Simulation summary

1. ZnSe in F-43m, S migration by the vacancy mechanism, zinc-blende, on Se's site, paired with a vacancy of Se, charge +2: DFT (r2SCAN) migration barrier for 3D percolation 1.81 eV, highest transition-state energy among solute hops 1.81 eV
2. ZnTe (zinc telluride), diffusion of interstitial Cr, 1+ charge state, unpaired electrons: 5: DFT (r2SCAN) (remark: this method missed its lab check) migration energy E_m for 3D transport 0.31 eV
3. Cd(VO)2(PO4)2 in Fdd2, Cd migration by the vacancy mechanism, charge: 2, path: the easiest: HSE06 on a learned potential's paths migration barrier 2.87 eV
4. bixbyite scandium oxide, Sc vacancy diffusion, 3- charge state: hybrid DFT (HSE06) (remark: not checked against measurements) E_mig for a single NN jump of 3.24 Å 2.76 eV
5. zircon-type ZrSiO4, vacancy-mediated N diffusion on the O sublattice, 1+ charge state: RPA+ on r2SCAN's orbitals (remark: In r2SCAN a form with the empty site further from the guest, or the host further rearranged, lies up to 0.5 eV below the lowest compact form; The r2SCAN search in 96 sites also met a path whose top is at only about 1.8 eV; this method missed its lab check) diffusion barrier along [1 0 0] 2.12 eV
6. SiC, Ag migration by the interstitial mechanism, 3C, charge +1: hybrid DFT (HSE06) (remark: this method missed its lab check) migration energy E_m for 3D transport 1.14 eV
7. rutile tin dioxide, vacancy-mediated Zr diffusion on the Sn sublattice, 4- charge state: DFT (r2SCAN) migration barrier for 3D percolation 3.35 eV, highest transition-state energy among solute hops 3.35 eV
8. bixbyite yttrium oxide, diffusion of interstitial Ta, 2+ charge state, unpaired electrons: 3: DFT (r2SCAN) (remark: If the spin changes on the way, to 1 unpaired electrons, the barrier in r2SCAN could be as low as 2.12 eV; If the spin changes on the way, to 1 unpaired electrons, the barrier in HSE06 could be as low as 2.26 eV) migration barrier for 3D percolation 2.33 eV
9. cubic barium titanate in Pm-3m, diffusion of interstitial Ba, ion charge: 2, path: the easiest: r2SCAN on a learned potential's paths migration barrier 0.11 eV
10. hexagonal delafossite YCuO2, diffusion of interstitial Cu, ion charge: 1, path: the easiest: HSE06 on a learned potential's paths migration barrier 0.42 eV
11. Si, Mg migration by the interstitial mechanism, diamond-cubic, charge +2: DFT (r2SCAN) migration energy E_m for 3D transport 1.08 eV
12. zinc-blende boron arsenide, vacancy-mediated Sc diffusion on the B sublattice, 3- charge state: hybrid DFT (HSE06) migration barrier for 3D percolation 3.63 eV
13. hexagonal boron nitride, diffusion of interstitial C, neutral charge state, unpaired electrons: 2: DFT (r2SCAN) ΔE_m for migration in the (0 0 1) plane 0.62 eV, upper limit on E_mig for 3D diffusion 2.44 eV
14. bulk 2H-tungsten diselenide, diffusion of interstitial Ni, neutral charge state: DFT (r2SCAN) (remark: this method missed its lab check) ΔE_m for migration in the (0 0 1) plane 1.21 eV
15. Al2O3, N migration by the interstitial mechanism, corundum, charge +3: CCSD(T) embedded in RPA+ (remark: r2SCAN's barrier changed by +0.36 eV from the smaller supercell to the larger, so it may not be converged in the cell's size; r2SCAN's value in the smaller cell, where this and the later corrections are taken, differs from the larger cell's by 0.36 eV; this method missed its lab check) migration energy E_m for 3D transport 3.42 eV
16. rock-salt lithium bromide, Br vacancy diffusion, 1+ charge state: RPA+ on HSE06's orbitals E_mig for a single NN jump of 3.87 Å 0.73 eV
17. ordered zinc-blende Si0.5Ge0.5, diffusion of interstitial Al, 1+ charge state: RPA+ on HSE06's orbitals (remark: At the highest saddle the closed shell isn't the lowest electronic state; If the spin changes on the way, to 2 unpaired electrons, the barrier in r2SCAN could be as low as 1.22 eV; HSE06's gap at that k-point is only 0.37 eV in one structure, and the RPA is unsure at small gaps; The program warned of gap_may_close) migration energy E_m for 3D transport 1.27 eV
18. ordered zinc-blende In0.5Ga0.5As, diffusion of interstitial Ar, neutral charge state: DFT (r2SCAN) (remark: In r2SCAN, at the highest saddle, a mostly filled level lies 0.19 eV above the host's conduction edge, so with that method's gap the defect may not hold this charge there) ΔE_m for migration in the (0 0 1) plane 0.83 eV
19. tetragonal zirconia, vacancy-mediated F diffusion on the O sublattice, 1+ charge state: CCSD(T) embedded in RPA+ (remark: At the highest saddle the closed shell isn't the lowest electronic state; The program warned of excitonic_instability and gap_may_close; A doubles amplitude reaches 0.19, so one determinant may be a poor start; this method missed its lab check) ΔE_m for migration in the (0 0 1) plane 1.85 eV
20. fergusonite LuNbO4 in C2/c, O migration by the vacancy mechanism, charge: -2, path: the easiest: r2SCAN on a learned potential's paths migration barrier 0.55 eV
21. β-silicon nitride, diffusion of interstitial Na, 1+ charge state: DFT (r2SCAN) migration energy barrier along the [0 0 1] direction 0.01 eV
22. β-gallium oxide, diffusion of interstitial Hf, 4+ charge state: DFT (r2SCAN) (remark: In r2SCAN a form with the displaced host atom further from the guest, or the host further rearranged, lies up to 0.4 eV below the lowest compact form) migration energy barrier along the [0 0 1] direction 1.18 eV, E_m in the (1 0 0) plane (upper bound) 1.95 eV, upper limit on E_mig for 3D diffusion 2.17 eV